DFT results

r²SCAN+rVV10 run on Rb₄AuO (Cmcm, No. 63) finished: imaginary part of the interband dielectric function at 3 eV = 0.73, imaginary part of the interband dielectric function at 5 eV = 2.7
DFT (r2SCAN) run on ScMgIn₂ (P4/mmm, No. 123) finished: imaginary part of the interband dielectric function at 0.5 eV = 24, imaginary part of the interband dielectric function at 0.75 eV = 21, imaginary part of the interband dielectric function at 1 eV = 20, imaginary part of the interband dielectric function at 1.25 eV = 20, imaginary part of the interband dielectric function at 1.5 eV = 34, imaginary part of the interband dielectric function at 2 eV = 29
DFT (r2SCAN) run on CaPd₄In (F4̄3m, No. 216) finished: imaginary part of the interband dielectric function at 0.5 eV = 23, imaginary part of the interband dielectric function at 0.75 eV = 69, imaginary part of the interband dielectric function at 1 eV = 48, imaginary part of the interband dielectric function at 1.25 eV = 39, imaginary part of the interband dielectric function at 1.5 eV = 32, imaginary part of the interband dielectric function at 2 eV = 19
DFT (r2SCAN) run on Ca2HfNbN4 (P2/m) finished: imaginary part of the interband dielectric function at 3 eV = 7.9, imaginary part of the interband dielectric function at 5 eV = 3.4
DFT (r2SCAN) run on Ta₈Au (I4/mmm, No. 139) finished: imaginary part of the interband dielectric function at 0.5 eV = 112, imaginary part of the interband dielectric function at 0.75 eV = 66, imaginary part of the interband dielectric function at 1 eV = 48, imaginary part of the interband dielectric function at 1.25 eV = 39, imaginary part of the interband dielectric function at 1.5 eV = 29, imaginary part of the interband dielectric function at 2 eV = 21
DFT (r2SCAN) run on Y2Ru5SiB2 (P4/mbm) finished: imaginary part of the interband dielectric function at 0.5 eV = 82, imaginary part of the interband dielectric function at 0.75 eV = 44, imaginary part of the interband dielectric function at 1 eV = 25, imaginary part of the interband dielectric function at 1.25 eV = 19, imaginary part of the interband dielectric function at 1.5 eV = 16, imaginary part of the interband dielectric function at 2 eV = 13
DFT (r2SCAN) run on EuIn₂ (P6₃/mmc, No. 194) finished: imaginary part of the interband dielectric function at 3 eV = 16, imaginary part of the interband dielectric function at 5 eV = 4.2
r²SCAN+rVV10 run on Sr₃AuSn₃Bi₂ (P6̄2m, No. 189) finished: imaginary part of the interband dielectric function at 3 eV = 11, imaginary part of the interband dielectric function at 5 eV = 6.7
DFT (r2SCAN) run on Sc₂MoAg (P4/mmm, No. 123) finished: imaginary part of the interband dielectric function at 3 eV = 14, imaginary part of the interband dielectric function at 5 eV = 7.1
DFT (r2SCAN) run on YPd15Sb4 (P4/mmm) finished: imaginary part of the interband dielectric function at 3 eV = 13, imaginary part of the interband dielectric function at 5 eV = 7.4
DFT (r2SCAN) run on Sc₅Cu₂Al₄ (Pbam, No. 55) finished: imaginary part of the interband dielectric function at 0.5 eV = 49, imaginary part of the interband dielectric function at 0.75 eV = 42, imaginary part of the interband dielectric function at 1 eV = 35, imaginary part of the interband dielectric function at 1.25 eV = 31, imaginary part of the interband dielectric function at 1.5 eV = 26, imaginary part of the interband dielectric function at 2 eV = 21
DFT (r2SCAN) run on SrCa₂Ge₆ (P6/mmm, No. 191) finished: imaginary part of the interband dielectric function at 3 eV = 8.0, imaginary part of the interband dielectric function at 5 eV = 7.1
DFT (r2SCAN) run on TaCrB2 (Amm2) finished: imaginary part of the interband dielectric function at 0.5 eV = 40, imaginary part of the interband dielectric function at 0.75 eV = 32, imaginary part of the interband dielectric function at 1 eV = 33, imaginary part of the interband dielectric function at 1.25 eV = 26, imaginary part of the interband dielectric function at 1.5 eV = 19, imaginary part of the interband dielectric function at 2 eV = 16
DFT (r2SCAN) run on Pt₂Cu₅Zn (Pbam, No. 55) finished: imaginary part of the interband dielectric function at 3 eV = 10, imaginary part of the interband dielectric function at 5 eV = 5.1
DFT (r2SCAN) run on Pd₄Pt₃Ga (C2/m, No. 12) finished: imaginary part of the interband dielectric function at 0.5 eV = 151, imaginary part of the interband dielectric function at 0.75 eV = 75, imaginary part of the interband dielectric function at 1 eV = 54, imaginary part of the interband dielectric function at 1.25 eV = 40, imaginary part of the interband dielectric function at 1.5 eV = 32, imaginary part of the interband dielectric function at 2 eV = 21
r²SCAN+rVV10 run on Y₄BiSb₂Se (P2/m, No. 10) finished: imaginary part of the interband dielectric function at 0.5 eV = 2.3, imaginary part of the interband dielectric function at 0.75 eV = 0.85, imaginary part of the interband dielectric function at 1 eV = 2.1, imaginary part of the interband dielectric function at 1.25 eV = 4.6, imaginary part of the interband dielectric function at 1.5 eV = 6.2, imaginary part of the interband dielectric function at 2 eV = 8.5